First-principles data

compound; space group; system; theory; result
MoCs4S4; P-43m; -; HSEsol; largest spin moment on one atom 1.518 μB
MnCdS2; Cm; +0.5% biaxial strain in the (100) plane; HSE; largest spin moment on one atom 4.412 μB
Li2MnTeO6; C2; -; MS1; largest spin moment on one atom 2.718 μB
Cs2TlMnCl6; -; (110) film, about 8 Å thick (on the ordered crystal's own axes); HSEsol; largest spin moment on one atom 3.788 μB
zinc-blende InP; -; Co_In defect, 1 in 16; optB88-vdW; largest spin moment on one atom 1.617 μB
MnCd2PN4; Fmm2; -; HSE; largest spin moment on one atom 3.611 μB
NiMnGe; P6_3/mmc; spins up-down-up-down; LDA (VWN); "largest spin moment on one atom 2.547 μB; energy relative to the parallel start 108.0 meV per Mn atom"
HgCoC4N4Se3S; P1; on the lattice of CdHgC4N4Se3S; r²SCAN; largest spin moment on one atom 2.494 μB